{"compound": "BaLaAuTeSe2", "space_group": "Cmcm", "system": "interstitial hydrogen", "method": "HSE06", "transition level above valence band (+1/-1) [eV]": 1.00, "transition level below conduction band (+1/-1) [eV]": 0.76}
{"compound": "Ca3AsCl3", "space_group": "Pm-3m", "system": "substitutional lithium impurity at the calcium site", "method": "r²SCAN+rVV10 with HSE06 band edges", "remark": "further charges may be stable", "transition level above valence band (0/-1) [eV]": 0.58, "transition level below conduction band (0/-1) [eV]": 2.15}
{"compound": "4H-SiC", "system": "oxygen-fluorine pair (O_i–F_i)", "method": "HSE06", "transition level above valence band (+1/-1) [eV]": 1.10, "transition level below conduction band (+1/-1) [eV]": 2.04}
{"compound": "TeO2", "space_group": "C2/c", "system": "substitutional chromium impurity at the tellurium site", "method": "r²SCAN+rVV10 with HSE06 band edges", "transition level above valence band (+1/0) [eV]": 0.65, "transition level below conduction band (+1/0) [eV]": 3.12, "transition level above valence band (0/-1) [eV]": 1.54, "transition level below conduction band (0/-1) [eV]": 2.23, "transition level above valence band (-1/-3) [eV]": 3.46, "transition level below conduction band (-1/-3) [eV]": 0.31}